First-principles data

Crystal, Symmetry, Method, Volumetric mass density [g/cc], Cohesive energy [eV/atom]
rhombohedral Y₂Zr₂O₆ClF, R3m, r2SCAN+rVV10, 5.27, 7.11